First-principles data

According to r²SCAN+rVV10 shifted to the HSE06 gap, C7H24NNaO5S2 (No. 2) has a n∞ of 1.64, an electronic dielectric constant of 2.70, an index of refraction at 589 nm of 1.67, a long-wavelength refractive-index anisotropy of 0.126, a birefringence at 589 nm of 0.150 and a νd of 28.

According to r²SCAN shifted to the HSE06 gap, GdInTeO6 (No. 149) has a n∞ of 1.89, an electronic dielectric constant of 3.58, an index of refraction at 589 nm of 1.92, a long-wavelength refractive-index anisotropy of 0.042, a birefringence at 589 nm of 0.043 and a νd of 43.

According to r²SCAN+U shifted to the HSE06 gap, 12R-Rb2LiFeF6 has a n∞ of 1.50, an electronic dielectric constant of 2.24, an index of refraction at 589 nm of 1.51, a long-wavelength refractive-index anisotropy of 0.005, a birefringence at 589 nm of 0.006 and a νd of 62.

At the r²SCAN shifted to the HSE06 gap level, Sr2AgGaF8 (C2/m) shows a n∞ of 1.49, an electronic dielectric constant of 2.23, an index of refraction at 589 nm of 1.50, a long-wavelength refractive-index anisotropy of 0.016, a birefringence at 589 nm of 0.016 and a νd of 74.

At the r²SCAN shifted to the HSE06 gap level, Rb3KF6 (C2/m) shows a n∞ of 1.43, an electronic dielectric constant of 2.05, an index of refraction at 589 nm of 1.46, a long-wavelength refractive-index anisotropy of 0.236, a birefringence at 589 nm of 0.283 and a νd of 21.

According to r²SCAN shifted to the HSE06 gap, K2SnSi6O15 (No. 2) has a n∞ of 1.56, an electronic dielectric constant of 2.43, an index of refraction at 589 nm of 1.57, a long-wavelength refractive-index anisotropy of 0.009, a birefringence at 589 nm of 0.009 and a νd of 77.

At the r²SCAN shifted to the HSE06 gap level, Be4Te3Se (No. 115) shows a n∞ of 2.56, an electronic dielectric constant of 6.55, an index of refraction at 589 nm of 2.69, a long-wavelength refractive-index anisotropy of 0.007, a birefringence at 589 nm of 0.012 and a direct absorption onset at α = 1 μm⁻¹ of 3.72 eV.

At the r²SCAN shifted to the HSE06 gap level, spinel cadmium thioaluminate (No. 227) shows a n∞ of 2.38, an electronic dielectric constant of 5.68, an index of refraction at 589 nm of 2.48, a νd of 20, a direct absorption onset at α = 1 μm⁻¹ of 3.64 eV and a calculated optical absorption onset relative to Eg of 0.11 eV.

According to r²SCAN+rVV10 shifted to the HSE06 gap, indium(III) selenide (No. 12) has a n∞ of 2.84, an electronic dielectric constant of 8.05, an index of refraction at 589 nm of 3.29, a long-wavelength refractive-index anisotropy of 0.261, a birefringence at 589 nm of 0.699 and a direct absorption onset at α = 1 μm⁻¹ of 1.08 eV. In experiments on In2Se3 (phase not stated), the electronic permittivity is 9.53.

At the r²SCAN shifted to the HSE06 gap level, EuGdV2O8 (I-4m2) shows a n∞ of 1.95, an electronic dielectric constant of 3.81, an index of refraction at 589 nm of 1.99, a long-wavelength refractive-index anisotropy of 0.141, a birefringence at 589 nm of 0.152 and a νd of 32.

According to r²SCAN+rVV10 shifted to the HSE06 gap, MgHgTe2 (No. 31) has a n∞ of 2.76, an electronic dielectric constant of 7.63, an index of refraction at 589 nm of 3.30, a long-wavelength refractive-index anisotropy of 0.069, a birefringence at 589 nm of 0.403 and a direct absorption onset at α = 1 μm⁻¹ of 1.46 eV.

According to r²SCAN+rVV10 shifted to the HSE06 gap, Rb2LaNpS4 (P2/m) has a n∞ of 2.21, an electronic dielectric constant of 4.88, an index of refraction at 589 nm of 2.55, a long-wavelength refractive-index anisotropy of 0.220, a birefringence at 589 nm of 0.660 and a direct absorption onset at α = 1 μm⁻¹ of 2.05 eV.

At the r²SCAN shifted to the HSE06 gap level, CaAgMgF6 (No. 102) shows a n∞ of 1.55, an electronic dielectric constant of 2.40, an index of refraction at 589 nm of 1.59, a long-wavelength refractive-index anisotropy of 0.044, a birefringence at 589 nm of 0.070 and a direct absorption onset at α = 1 μm⁻¹ of 2.57 eV.

At the r²SCAN shifted to the HSE06 gap level, Ca3SnSi2O9 (No. 14) shows a n∞ of 1.72, an electronic dielectric constant of 2.94, an index of refraction at 589 nm of 1.73, a long-wavelength refractive-index anisotropy of 0.007, a birefringence at 589 nm of 0.008 and a νd of 56.

According to r²SCAN shifted to the HSE06 gap, MgAs2O4 (P42/mbc) has a n∞ of 1.90, an electronic dielectric constant of 3.62, an index of refraction at 589 nm of 1.95, a long-wavelength refractive-index anisotropy of 0.110, a birefringence at 589 nm of 0.122 and a νd of 27.

According to r²SCAN shifted to the HSE06 gap, tin tungstate (No. 13) has a n∞ of 2.22, an electronic dielectric constant of 4.91, an index of refraction at 589 nm of 2.32, a long-wavelength refractive-index anisotropy of 0.225, a birefringence at 589 nm of 0.271 and a νd of 14.